Simulation summary

At the r²SCAN with HSE06 band edges level, H_i in full-Heusler Ru2TiSn (in the growth environment that most promotes this defect) shows a formation energy for E_F in the middle of the band gap of 2.06 eV.
At the r²SCAN with HSE06 band edges level, N_O in ferroelectric orthorhombic ZrO2 (4a (0.13, 0.43, 0.36), allowed μ_i giving the lowest defect ΔH_f) (remark: further charges may be stable) shows a formation energy for E_F in the middle of the band gap of 1.55 eV.